DFT results

## ordered Ba0.5Ca0.5SnO3 (Pmn2_1)
r2SCAN results
largest longitudinal e: 0.50 C/m²
largest longitudinal d: 2.3 pC/N
largest shear d: 3.1 pC/N
size of hydrostatic d: 1.1 pC/N
largest longitudinal g: 16.0 mV m/N
largest thickness coupling k2: 0.6 %

## Zn4Be3Si3O12S (P-43n)
r2SCAN results
largest longitudinal e: 0.08 C/m²
largest longitudinal d: 0.6 pC/N
largest shear d: 1.0 pC/N
size of hydrostatic d: 0.0 pC/N
largest longitudinal g: 10.3 mV m/N
largest thickness coupling k2: 0.0 %

## Ca2ZnBiSb (Cmc2_1)
r²SCAN+rVV10 and r²SCAN results
largest longitudinal e: 1.28 C/m²
largest longitudinal d: 34.5 pC/N
largest shear d: 38.8 pC/N
size of hydrostatic d: 14.1 pC/N
largest longitudinal g: 120 mV m/N
largest thickness coupling k2: 12.3 %

## Y6ZnGe2S14 (P3)
r2SCAN results
largest longitudinal e: 1.98 C/m²
largest longitudinal d: 84.2 pC/N
largest shear d: 89.2 pC/N
size of hydrostatic d: 23.3 pC/N
largest longitudinal g: 238 mV m/N
largest thickness coupling k2: 26.4 %

## Ba2InGaS5 (Cmc2_1)
r²SCAN+rVV10 and r²SCAN results
largest longitudinal e: 0.23 C/m²
size of hydrostatic d: 1.2 pC/N
largest longitudinal g: 164 mV m/N
largest thickness coupling k2: 0.6 %
largest clamped film e31f: 0.59 C/m²
largest harvesting figure: 3.0 GPa

## Cu2ZnZrS4 (I-42m)
r2SCAN results
largest longitudinal e: 0.16 C/m²
largest longitudinal d: 3.3 pC/N
largest shear d: 6.1 pC/N
size of hydrostatic d: 0.0 pC/N
largest longitudinal g: 33.3 mV m/N
largest thickness coupling k2: 0.2 %

## Zn4SiS6 (Cc)
r2SCAN results
largest longitudinal e: 0.18 C/m²
largest longitudinal d: 2.2 pC/N
largest shear d: 3.7 pC/N
size of hydrostatic d: 0.4 pC/N
largest longitudinal g: 24.6 mV m/N
largest thickness coupling k2: 0.3 %

## SrZnSnSe4 (Ama2)
r²SCAN+rVV10 and r²SCAN results
largest longitudinal e: 0.15 C/m²
largest longitudinal d: 2.6 pC/N
largest shear d: 5.1 pC/N
size of hydrostatic d: 1.5 pC/N
largest longitudinal g: 26.8 mV m/N
largest thickness coupling k2: 0.3 %

## Ag2In2GeS6 (Cc)
r2SCAN results
largest longitudinal e: 0.41 C/m²
largest longitudinal d: 9.8 pC/N
largest shear d: 14.0 pC/N
size of hydrostatic d: 3.3 pC/N
largest longitudinal g: 102 mV m/N
largest thickness coupling k2: 3.1 %

## KVP2S7 (C2)
r²SCAN and HSE06 results
largest longitudinal e: 0.35 C/m²
largest longitudinal d: 10.0 pC/N
largest longitudinal g: 80.2 mV m/N
largest thickness coupling k2: 1.8 %
largest shear thickness coupling k2: 8.4 %
largest clamped film e31f: 0.50 C/m²

## Ca(VO)2(PO4)2 (Fdd2)
r²SCAN+U and HSE06 results
largest longitudinal e: 0.75 C/m²
largest longitudinal d: 4.1 pC/N
largest shear d: 6.7 pC/N
size of hydrostatic d: 3.2 pC/N
largest longitudinal g: 39.0 mV m/N
largest thickness coupling k2: 2.2 %

## LiNbO2 (lithium niobite) (R3m)
r2SCAN results
largest longitudinal e: 0.97 C/m²
largest longitudinal d: 14.3 pC/N
largest shear d: 33.3 pC/N
size of hydrostatic d: 0.8 pC/N
largest longitudinal g: 96.7 mV m/N
largest thickness coupling k2: 2.7 %